DFT results

- NaBiSSe in I41md: DFT-PBEsol cell volume 390.3 Å³, number of atoms in the cell 16
- Rh8PdPt2 in C2/m: DFT-r2SCAN cell volume (22 atoms) 310.2 Å³
- Ba2WO5 in Pnma: DFT-PBEsol cell volume 479.7 Å³, number of atoms in the cell 32
- RbAsF6 in R-3: MACE-MPA-0 (machine-learned potential) cell volume (hexagonal axes) 436.0 Å³, number of atoms in the cell 24
- monoclinic Al5Ga3Sb4As4 in Cm: HISS+SOC cell volume 837.6 Å³, number of atoms in the cell 32
- tetragonal zinc tin phosphide in P-4m2: PET-OMat-S (machine-learned potential) cell volume 92.75 Å³, number of formula units Z 1
- LaAg7Zn5 in Imm2: DFT-r2SCAN cell volume 454.0 Å³, number of formula units Z 2
- trigonal Hg3SeTe2 in P3m1: Stillinger-Weber (force field) cell volume (12 atoms) 381.3 Å³
- cubic V7Ga in Im-3m: DFT-PBE cell volume (16 atoms) 216.8 Å³
- cubic ReMn2Si in Fm-3m: PET-OMat-S (machine-learned potential) cell volume 190.6 Å³, number of atoms in the cell 16
- tetragonal Mg2PtAg in P4/mmm: DFT (LDA) cell volume 63.59 Å³, number of atoms in the cell 4
- orthorhombic V2GeO4F2 in Pnma: DFT-PBEsol cell volume (Z = 4) 403.6 Å³
- monoclinic Be2SnAs3 in Cc: DFT-r2SCAN cell volume (Z = 4) 488.2 Å³
- YInN2 in P4/mmm: DFT-PBE cell volume (Z = 1) 56.15 Å³
- rhombohedral Hg3(SO4)S2 in R3m: rev-vdW-DF2 cell volume (hexagonal axes) 834.0 Å³, number of formula units Z 3, volume per atom 27.80 Å³
- MoSeS in P-3m1: PBE+D3(BJ) cell volume (Z = 2) 110.9 Å³